First-principles data

According to PET-MAD-S 1.6 (machine-learned potential), Ni3O4 spinel has a unit cell volume of 516.8 Å³ and a number of atoms in the cell of 56.
According to optB86b-vdW, Au5Ag (space group R32) has a unit cell volume (hexagonal axes) of 314.1 Å³, a number of atoms in the cell of 18 and a volume per atom of 17.45 Å³.
At the r²SCAN level, LaTiGe (space group P4/nmm) shows a unit cell volume (6 atoms) of 143.2 Å³.
At the DFT-LDA level, Ti2VAu (space group P42/mmc) shows a unit cell volume of 118.3 Å³, a number of formula units Z of 2 and a volume per atom of 14.79 Å³.
According to GGA-PBE, BaNi2GeSn (space group I4mm) has a unit cell volume of 222.5 Å³ and a number of atoms in the cell of 10.
According to r²SCAN, Li4CoFe3O8 (space group R-3m) has a unit cell volume (hexagonal axes, Z = 3) of 419.5 Å³.
According to r²SCAN, Ra3BaN4H4 (space group I4mm) has a unit cell volume of 450.7 Å³ and a number of atoms in the cell of 24.
At the GGA-PBEsol level, pyrite-type PtN2 shows a unit cell volume of 110.6 Å³, a number of atoms in the cell of 12 and a volume per atom of 9.214 Å³.
At the r²SCAN+D4 level, NO3Cl (space group P212121) shows a unit cell volume of 309.4 Å³ and a number of formula units Z of 4.
At the PBE+D3(BJ) level, ordered In0.5Ga0.5Se (space group P-3m1) shows a unit cell volume of 215.4 Å³, a number of atoms in the cell of 8 and a volume per atom of 26.93 Å³.
According to HSE, ordered In0.5Al0.5Te (space group Cm) has a unit cell volume of 520.8 Å³ and a number of atoms in the cell of 16.
According to HSE, Zr2AgGa (space group P4/mmm) has a unit cell volume (Z = 1) of 76.74 Å³.
According to PET-OMat-S (machine-learned potential), CaCu5 (space group P6/mmm) has a unit cell volume (6 atoms) of 90.80 Å³ and a volume per atom of 15.13 Å³.
At the GGA-PBE level, La2PtAlSn2 (space group Imm2) shows a unit cell volume (12 atoms) of 322.8 Å³.
At the r²SCAN level, Ta2NbAu4 (space group I4/mmm) shows a unit cell volume (14 atoms) of 246.5 Å³.
At the r²SCAN level, CaLu2Te4 (space group P2/m) shows a unit cell volume of 235.5 Å³ and a number of atoms in the cell of 7.
According to RPBE, BaSrSnTiO6 (space group F-43m) has a unit cell volume of 551.6 Å³ and a number of atoms in the cell of 40.
At the SevenNet-0 (machine-learned potential) level, Fe6Pt3PdNi2 (space group P4/mmm) shows a unit cell volume (12 atoms) of 155.0 Å³.
According to BEEF-vdW, Sc2Co9Ga (space group P4/mmm) has a unit cell volume (12 atoms) of 151.1 Å³.
At the r²SCAN level, Fe2UO6 (space group C2/m) shows a unit cell volume of 211.3 Å³ and a number of atoms in the cell of 18.
According to r²SCAN, Pb4Zr3TiO12 (space group Cm) has a unit cell volume of 570.0 Å³ and a number of atoms in the cell of 40.
According to r²SCAN, HfZr2N4 (space group Cmcm) has a unit cell volume (28 atoms) of 340.2 Å³.
According to r²SCAN, Ga2AlBi3 (space group Pmm2) has a unit cell volume of 385.8 Å³ and a number of formula units Z of 2.
According to r²SCAN+rVV10, CsNaTl2I4 (space group P2/m) has a unit cell volume of 350.6 Å³ and a number of formula units Z of 1.
At the r²SCAN+U+rVV10 level, NiSb3O6 (space group P1) shows a unit cell volume of 312.0 Å³ and a number of atoms in the cell of 20.
At the RPBE level, PtAu (space group P4/mmm) shows a unit cell volume (2 atoms) of 34.13 Å³ and a volume per atom of 17.07 Å³.
At the GGA-PBEsol level, Co3Cu3Sn2 (space group Amm2) shows a unit cell volume of 206.5 Å³ and a number of formula units Z of 2.
According to r²SCAN, Co2SiPN4 (space group I-4) has a unit cell volume (16 atoms) of 156.5 Å³.
At the MACE-MPA-0 (machine-learned potential) level, Mn2CuAu3 (space group Cmmm) (remark: doubtful: it relaxed to a cell whose proportions differ from the given one's by over 8%) shows a unit cell volume (12 atoms) of 194.1 Å³.
According to HSE, chalcopyrite ZnSiP2 (space group I-42d) has a unit cell volume of 304.7 Å³ and a number of atoms in the cell of 16.
According to BLYP, SbGa2AlP4 (space group P-4m2) has a unit cell volume of 200.9 Å³ and a number of formula units Z of 1.
According to GGA-PBE, KMo2S6 (space group Fd-3m) has a unit cell volume (72 atoms) of 1999 Å³ and a volume per atom of 27.76 Å³.